Calculated properties

r2SCAN gives CaRh2O4 (Pnma) a ⟨q_Bader⟩(Ca) of 1.57 e, a ⟨q_Bader⟩(Rh) of 1.32 e and a ⟨q_Bader⟩(O) of -1.05 e.

r2SCAN gives CaSc₄S₆ (Cmcm) a ⟨q_Bader⟩(Ca) of 1.53 e, a ⟨q_Bader⟩(Sc) of 1.76 e and a ⟨q_Bader⟩(S) of -1.43 e.

r2SCAN predicts that La₂ZnAl₇ (P4mm) has a ⟨q_Bader⟩(La) of 1.35 e and a ⟨q_Bader⟩(Al) of -0.13 e.

r2SCAN+rVV10 gives Cs₃NaCe₃Te₈ (R-3m) a ⟨q_Bader⟩(Cs) of 0.78 e, a ⟨q_Bader⟩(Na) of 0.85 e, a ⟨q_Bader⟩(Ce) of 1.70 e and a ⟨q_Bader⟩(Te) of -1.04 e.